Simulation summary

When VAg₈S₆ (Pmn2₁) is calculated with r2SCAN meta-GGA, the calculated whole band gap of the insulating spin is 1.19 eV.
When PdCa₂K₃O₆ (C2/m) is calculated with r2SCAN meta-GGA, the calculated whole band gap of the insulating spin is 2.34 eV.